DFT results

## NiAuBi2 intermetallic in P-3m1
HSE results
unit-cell volume: 89.07 Å³
number of atoms in the cell: 4
volume per atom: 22.27 Å³

## Mg2Zr2Sc intermetallic in I4/mmm
SevenNet-0 (machine-learned potential) results
remark: doubtful: it relaxed to a cell whose proportions differ from the given one's by over 8%
volume of the unit cell: 231.3 Å³
number of atoms in the cell: 10
volume per atom: 23.13 Å³

## Na2Mn2SiSe6 in C2/m
r²SCAN results
conventional cell volume: 496.5 Å³
number of formula units Z: 2
volume per atom: 22.57 Å³

## gamma-TiCu in P4/nmm
GGA-PBEsol results
volume of the conventional unit cell: 55.49 Å³
number of atoms in the cell: 4
volume per atom: 13.87 Å³

## Ca2GaSnN3 in Pnma
HSE results
unit-cell volume (Z = 4): 415.0 Å³

## calcium ruthenium oxide Ca3RuO6 in R-3
r²SCAN results
conventional cell volume (hexagonal axes): 819.0 Å³
number of formula units Z: 6

## Ge2Pb5C in Pmm2
SOGGA results
volume of the conventional unit cell (8 atoms): 202.9 Å³

## ordered Ta1.5Nb1.5Si2 in Amm2
PET-OMat-S (machine-learned potential) results
cell volume V (20 atoms): 319.9 Å³